Calculated properties

Cd<sub>5</sub>MgS<sub>5</sub>Te (space group P3m1, #156); HSE06 hybrid DFT; conduction-band effective mass: 0.17 mₑ
Th<sub>2</sub>PON (space group P3m1, #156); r2SCAN meta-GGA; conduction-band effective mass: 1.20 mₑ
MgBiO<sub>3</sub> (space group R-3, #148); r2SCAN+D4; conduction-band effective mass: 0.68 mₑ
CrCmPoO<sub>6</sub> (space group P-31c, #163); r2SCAN meta-GGA; conduction-band effective mass: 1.80 mₑ
Cu2SO3 (space group P21/c), +0.8% biaxial strain in the (010) plane; r2SCAN meta-GGA; conduction-band effective mass: 1.91 mₑ
Y<sub>2</sub>AgAuSe<sub>4</sub> (space group P-6m2, #187); r2SCAN+rVV10; conduction-band effective mass: 0.49 mₑ
As<sub>2</sub>SSe<sub>2</sub> (space group C2/m, #12), P = 2 GPa; rMS-RPBEl; conduction-band effective mass: 0.14 mₑ
K<sub>2</sub>LiPaO<sub>4</sub> (space group P2/m, #10); r2SCAN meta-GGA; conduction-band effective mass: 5.30 mₑ
C10H3Br2Cl2IN2 (space group P1); r2SCAN+rVV10; conduction-band effective mass: 13.00 mₑ
AgBi2US6 (space group R3, rhombohedral); r2SCAN+rVV10; conduction-band effective mass: 10.00 mₑ
AgZn<sub>2</sub>GaS<sub>4</sub> (space group I-42m, #121); DFT (PBEsol); conduction-band effective mass: 0.15 mₑ
CdZn<sub>2</sub>Te<sub>3</sub> (space group Cc, #9); DFT (PBEsol); conduction-band effective mass: 0.07 mₑ
Ba<sub>2</sub>HOI (space group C2/m, #12); r2SCAN+rVV10; conduction-band effective mass: 1.10 mₑ
C<sub>7</sub>H<sub>10</sub>N<sub>2</sub>O<sub>5</sub> (space group P2<sub>1</sub>, #4); r2SCAN+rVV10; conduction-band effective mass: 12.00 mₑ
Cs<sub>2</sub>RbScF<sub>6</sub> (space group Fm-3m, #225); r2SCAN meta-GGA; conduction-band effective mass: 0.48 mₑ
lithium cuprate (space group Immm, #71); r2SCAN meta-GGA; conduction-band effective mass: 5.40 mₑ